DFT results

| compound | symmetry | theory | result |
|---|---|---|---|
| rhombohedral ScVN2 | R-3m | r2SCAN | unit cell volume (hexagonal axes) 117.1 Å³; number of atoms in the cell 12 |
| orthorhombic Cd2SnO4 | - | r2SCAN0 | unit cell volume 173.6 Å³; number of formula units Z 2; volume per atom 12.40 Å³ |